Computed values

Formula; Space group; Case; Theory; Result
Hf₂Sc₃N₄; C2/m, No. 12; -; r2SCAN; "imaginary part of the interband dielectric function at 0.5 eV 46; imaginary part of the interband dielectric function at 0.75 eV 27; imaginary part of the interband dielectric function at 1 eV 21; imaginary part of the interband dielectric function at 1.25 eV 16; imaginary part of the interband dielectric function at 1.5 eV 15; imaginary part of the interband dielectric function at 2 eV 15"
ScY₃O₆; R3̄, No. 148; at 8 GPa; r2SCAN; mean atomic volume 13 Å³/atom